Cu3CrO6 [R-3, rhombohedral] by DFT (r2SCAN) => mean on-site interatomic force constant (IFC) for Cu 238 N/m, mean on-site interatomic force constant (IFC) for Cr 220 N/m, mean on-site interatomic force constant (IFC) for O 175 N/m
ScZn2 [P63/mmc, hexagonal] by DFT (r2SCAN) => mean on-site interatomic force constant (IFC) for Sc 78 N/m, mean on-site interatomic force constant (IFC) for Zn 87 N/m
ZnBeTe2 [I-42d, tetragonal] by r2SCAN+rVV10 => mean on-site interatomic force constant (IFC) for Zn 94 N/m, mean on-site interatomic force constant (IFC) for Be 100 N/m, mean on-site interatomic force constant (IFC) for Te 137 N/m
CsErSiS4 [P212121, orthorhombic] by r2SCAN+rVV10 => mean on-site interatomic force constant (IFC) for Cs 29 N/m, mean on-site interatomic force constant (IFC) for Er 128 N/m, mean on-site interatomic force constant (IFC) for Si 327 N/m, mean on-site interatomic force constant (IFC) for S 145 N/m
C2H5N3OS [P21/c, monoclinic] by r2SCAN+rVV10 => mean on-site interatomic force constant (IFC) for C 845 N/m, mean on-site interatomic force constant (IFC) for H 247 N/m, mean on-site interatomic force constant (IFC) for O 457 N/m, mean on-site interatomic force constant (IFC) for N 816 N/m, mean on-site interatomic force constant (IFC) for S 201 N/m
chalcopyrite CdGeP2 by DFT (r2SCAN) => mean on-site interatomic force constant (IFC) for Cd 97 N/m, mean on-site interatomic force constant (IFC) for Ge 204 N/m, mean on-site interatomic force constant (IFC) for P 176 N/m
TlCuHfS3 [Cmcm, orthorhombic] by DFT (r2SCAN) => mean on-site interatomic force constant (IFC) for Tl 21 N/m, mean on-site interatomic force constant (IFC) for Cu 80 N/m, mean on-site interatomic force constant (IFC) for Hf 147 N/m, mean on-site interatomic force constant (IFC) for S 125 N/m
BeIn2S4 [I-42m, tetragonal] by DFT (r2SCAN) => mean on-site interatomic force constant (IFC) for Be 128 N/m, mean on-site interatomic force constant (IFC) for In 163 N/m, mean on-site interatomic force constant (IFC) for S 143 N/m
Sr2Ag2TeSeF2 [P4mm, tetragonal] by DFT (r2SCAN) => mean on-site interatomic force constant (IFC) for Ag 38 N/m, mean on-site interatomic force constant (IFC) for Sr 86 N/m, mean on-site interatomic force constant (IFC) for Te 87 N/m, mean on-site interatomic force constant (IFC) for Se 75 N/m, mean on-site interatomic force constant (IFC) for F 66 N/m
InSbS [C2/m, monoclinic] by r2SCAN+rVV10 => mean on-site interatomic force constant (IFC) for In 130 N/m, mean on-site interatomic force constant (IFC) for Sb 114 N/m, mean on-site interatomic force constant (IFC) for S 107 N/m
Ti4TaC5 [I4/m, tetragonal] by DFT (r2SCAN) => mean on-site interatomic force constant (IFC) for Ti 264 N/m, mean on-site interatomic force constant (IFC) for Ta 331 N/m, mean on-site interatomic force constant (IFC) for C 258 N/m
Cu13Ge3WS16 [P-43n] by DFT (r2SCAN) => mean on-site interatomic force constant (IFC) for Cu 76 N/m, mean on-site interatomic force constant (IFC) for Ge 224 N/m, mean on-site interatomic force constant (IFC) for W 417 N/m, mean on-site interatomic force constant (IFC) for S 164 N/m
Ti3Co20B6 [Fm-3m] by DFT (r2SCAN) => mean on-site interatomic force constant (IFC) for Ti 146 N/m, mean on-site interatomic force constant (IFC) for Co 205 N/m, mean on-site interatomic force constant (IFC) for B 172 N/m
BiCoRuO6 [P312, trigonal] by r2SCAN+U => mean on-site interatomic force constant (IFC) for Bi 135 N/m, mean on-site interatomic force constant (IFC) for Co 447 N/m, mean on-site interatomic force constant (IFC) for Ru 534 N/m, mean on-site interatomic force constant (IFC) for O 196 N/m
MnThTe3 [Cmcm, orthorhombic] by r2SCAN+rVV10 => mean on-site interatomic force constant (IFC) for Mn 55 N/m, mean on-site interatomic force constant (IFC) for Th 125 N/m, mean on-site interatomic force constant (IFC) for Te 89 N/m
Cr2(PO4)3 [R-3c, rhombohedral] by r2SCAN+U => mean on-site interatomic force constant (IFC) for Cr 385 N/m, mean on-site interatomic force constant (IFC) for P 781 N/m, mean on-site interatomic force constant (IFC) for O 315 N/m